- ZrAl (space group P4/mmm): DFT (PBE) cell volume V (2 atoms) 38.59 Å³
- magnesium thiogallate (MgGa2S4) (space group P-3m1): r2SCAN+rVV10 cell volume V (Z = 1) 144.5 Å³
- Cu5Mg9BeAl5Te20 (space group I-4): r2SCAN+rVV10 volume of the unit cell 2360 Å³, number of formula units Z 2
- Sr2BiTe2 (space group Pmn21): r2SCAN+rVV10 cell volume V 736.6 Å³, number of atoms in the cell 20
- 1T-palladium diselenide: rVV10 conventional cell volume 63.18 Å³, number of formula units Z 1
- Hf2Au (space group I4/mmm): DFT (r2SCAN) conventional cell volume 121.0 Å³, number of atoms in the cell 6, volume per atom 20.17 Å³
- magnesium silicon nitride (MgSiN2) (space group P3m1): PET-OMat-S (machine-learned potential) volume of the conventional unit cell 44.39 Å³, number of formula units Z 1
- BiHg2F5 (space group Pmc21): DFT (r2SCAN) unit cell volume 299.2 Å³, number of formula units Z 2, volume per atom 18.70 Å³
- Ag16Mg7SnGe8O32 (space group I-4): DFT (r2SCAN) cell volume V 1787 Å³, number of atoms in the cell 128, volume per atom 13.96 Å³
- GaAlBAs3 (space group P3m1): PET-OMat-S (machine-learned potential) cell volume V 122.3 Å³, number of formula units Z 1
- Y8CoAg2 (space group C2/m): DFT (PBEsol) volume of the conventional unit cell 561.0 Å³, number of formula units Z 2
- FeCuC (space group R-3m): DFT (r2SCAN) conventional cell volume (hexagonal axes, Z = 6) 218.0 Å³